{"formula": "intermetallic Ti7Mn2", "sg": "C2/m, no. 12", "xc": "PBEsol", "cell volume (18 atoms) [Å³]": 267.6}
{"formula": "intermetallic CeAg3Al6", "sg": "P6/mmm, no. 191", "xc": "r2SCAN", "cell volume (10 atoms) [Å³]": 187.0}
{"formula": "1T-chromium ditelluride", "xc": "r2SCAN+D3", "remark": "D3 may have made this false", "cell volume [Å³]": 77.13, "number of atoms in the cell": 3, "volume per atom [Å³]": 25.71}
{"formula": "selenium disulfide (SeS2)", "sg": "C2, no. 5", "xc": "rev-vdW-DF2", "cell volume [Å³]": 144.2, "number of atoms in the cell": 6, "volume per atom [Å³]": 24.03}
{"formula": "Ti3Cu", "sg": "P4/mmm", "xc": "r2SCAN", "cell volume (4 atoms) [Å³]": 62.72}
{"formula": "ordered Cd0.5Zn0.5Se", "sg": "P3m1, no. 156", "xc": "SevenNet-l3i5+D3(BJ) (machine-learned potential)", "cell volume [Å³]": 102.8, "number of atoms in the cell": 4}
{"formula": "Hf2TiNiPd3As4", "sg": "Pm, no. 6", "xc": "r2SCAN", "cell volume [Å³]": 186.0, "number of formula units Z": 1, "volume per atom [Å³]": 16.91}
{"formula": "intermetallic InAl3", "sg": "Cmmm, no. 65", "xc": "PBEsol+D3(BJ)", "cell volume [Å³]": 143.0, "number of formula units Z": 2}
{"formula": "Cd2SeTe", "sg": "R3m, no. 160", "xc": "MACE-MPA-0+D3(BJ) (machine-learned potential)", "cell volume (hexagonal axes) [Å³]": 382.8, "number of formula units Z": 3}
{"formula": "TaNb2CN2", "sg": "Imm2, no. 44", "xc": "r2SCAN", "cell volume [Å³]": 131.8, "number of atoms in the cell": 12}
{"formula": "Ba2CoPtO6 (barium cobalt platinum oxide)", "sg": "C2, no. 5", "xc": "r2SCAN+U", "cell volume [Å³]": 575.6, "number of atoms in the cell": 40, "volume per atom [Å³]": 14.39}
{"formula": "intermetallic TiNb3Rh6Al2", "sg": "P-3m1, no. 164", "xc": "PET-OMat-S (machine-learned potential)", "cell volume (Z = 1) [Å³]": 185.0}
{"formula": "thallium fluoride (TlF)", "sg": "P63/mmc, no. 194", "xc": "r2SCAN+rVV10", "cell volume [Å³]": 100.2, "number of formula units Z": 2}
{"formula": "intermetallic Y3Ni2Ag3", "sg": "P-62m, no. 189", "xc": "r2SCAN", "cell volume (Z = 1) [Å³]": 162.4}
{"formula": "intermetallic Fe3Co2Ni", "sg": "P4/mmm, no. 123", "xc": "PBEsol", "cell volume (6 atoms) [Å³]": 66.64, "volume per atom [Å³]": 11.11}
{"formula": "Cs3KAu2P2", "sg": "Pm", "xc": "HSE06", "cell volume [Å³]": 273.8, "number of formula units Z": 1, "volume per atom [Å³]": 34.22}
{"formula": "Hf3ZrN4 (hafnium zirconium nitride)", "sg": "Pm-3m, no. 221", "xc": "PET-OMat-S (machine-learned potential)", "cell volume [Å³]": 94.14, "number of formula units Z": 1}
{"formula": "Li2CaCrO4 (lithium calcium chromium oxide)", "sg": "I-42m, no. 121", "xc": "r2SCAN+U", "cell volume [Å³]": 172.6, "number of formula units Z": 2}
{"formula": "BaAuGe", "sg": "P-6m2", "xc": "r2SCAN", "cell volume [Å³]": 84.75, "number of formula units Z": 1, "volume per atom [Å³]": 28.25}
{"formula": "In3GaN3As", "sg": "P3m1, no. 156", "xc": "GFN1-xTB (tight binding)", "cell volume [Å³]": 143.6, "number of atoms in the cell": 8}
{"formula": "K3GaH2F4", "sg": "C2/m", "xc": "r2SCAN+rVV10", "cell volume [Å³]": 308.5, "number of formula units Z": 2, "volume per atom [Å³]": 15.43}
{"formula": "TaW2B6 (tantalum tungsten boride)", "sg": "R-3m, no. 166", "xc": "MACE-MPA-0 (machine-learned potential)", "cell volume (hexagonal axes) [Å³]": 240.1, "number of formula units Z": 3, "volume per atom [Å³]": 8.891}
{"formula": "Mg4Ag7Ga5", "sg": "P-43m", "xc": "PBE", "cell volume (Z = 1) [Å³]": 285.9}
{"formula": "MgPd2Ag3", "sg": "P6/mmm", "xc": "r2SCAN", "cell volume (6 atoms) [Å³]": 111.5, "volume per atom [Å³]": 18.59}
{"formula": "intermetallic AgAl5", "sg": "P-3m1, no. 164", "xc": "PET-OMat-S (machine-learned potential)", "cell volume [Å³]": 99.65, "number of formula units Z": 1, "volume per atom [Å³]": 16.61}
{"formula": "Ba2Al7Sn", "sg": "P-4m2", "xc": "AM05", "cell volume (Z = 1) [Å³]": 238.1}
{"formula": "Al3GaP4 (aluminum gallium phosphide)", "sg": "P-43m, no. 215", "xc": "PET-MAD-S 1.6+D3(BJ) (machine-learned potential)", "cell volume [Å³]": 161.4, "number of formula units Z": 1}
{"formula": "intermetallic Ca4Co3Ir3Pb2", "sg": "R-3m, no. 166", "xc": "r2SCAN", "cell volume (hexagonal axes, Z = 3) [Å³]": 707.2}
{"formula": "TaNbP2", "sg": "Imm2", "xc": "r2SCAN", "cell volume [Å³]": 126.7, "number of formula units Z": 2}
{"formula": "PtCrO2", "sg": "C2/m", "xc": "MACE-MPA-0 (machine-learned potential)", "remark": "doubtful", "cell volume (Z = 2) [Å³]": 94.89}
{"formula": "C6H12AgN2O8", "sg": "P-1, no. 2", "xc": "rVV10", "cell volume (29 atoms) [Å³]": 267.8}
{"formula": "Ag7O8(SO4)", "sg": "F-43m", "xc": "r2SCAN", "cell volume (80 atoms) [Å³]": 989.6}